Computed values

| compound | symmetry | method | result |
|---|---|---|---|
| V2Ni2PtPd | Pmm2 | OFR2 | unit cell volume (6 atoms) 75.72 Å³ |
| CaZnGe2O6 | P4/mmm | PBE | unit cell volume (Z = 1) 107.4 Å³ |
| AlRuGa intermetallic | No. 47 | SevenNet-l3i5 (machine-learned potential) | unit cell volume 50.92 Å³; number of formula units Z 1 |
| GeSiTi | No. 15 | r2SCAN | unit cell volume 178.7 Å³; number of atoms in the cell 12; volume per atom 14.89 Å³ |
| FeF4 | P21/c | r²SCAN+U | unit cell volume 125.1 Å³; number of atoms in the cell 10; volume per atom 12.51 Å³ |
| Ag2Zn3Tl3 intermetallic | No. 155 | PBEsol | unit cell volume (hexagonal axes, 24 atoms) 478.9 Å³ |
| TaNbMo2 | F-43m | PBEsol | unit cell volume (16 atoms) 260.6 Å³ |
| titanium niobium carbide TiNb4C4 | No. 87 | OFR2 | unit cell volume 220.1 Å³; number of formula units Z 2 |